DFT results

MgCd2SSe2 (P3m1) was studied in PET-OMat-S (machine-learned potential), where its polycrystalline shear modulus in the Voigt-Reuss-Hill approximation equals 32.52 GPa, its VRH Young's modulus equals 83.32 GPa, its stiffness matrix element C11 equals 108.5 GPa, its stiffness matrix element C12 equals 41.70 GPa, its stiffness matrix element C13 equals 40.87 GPa and its stiffness matrix element C33 equals 107.1 GPa. WFe2Ni (P4/mmm) was studied in PET-OMat-S (machine-learned potential), where its polycrystalline shear modulus in the Voigt-Reuss-Hill approximation equals 120.5 GPa, its VRH Young's modulus equals 299.9 GPa, its stiffness matrix element C11 equals 304.5 GPa, its stiffness matrix element C12 equals 149.2 GPa, its stiffness matrix element C13 equals 150.1 GPa and its stiffness matrix element C33 equals 255.2 GPa.